Calculated properties

Within isotropic Eliashberg theory in r2SCAN, Hf2CBi (P63/mmc) is found to have a r2SCAN superconducting transition temperature from isotropic Eliashberg theory of 1.1 K.
Within isotropic Eliashberg theory in r2SCAN, rhombohedral Sc5SbTe4 (R-3m, #166) is found to have a r2SCAN superconducting transition temperature from isotropic Eliashberg theory of 0.0 K.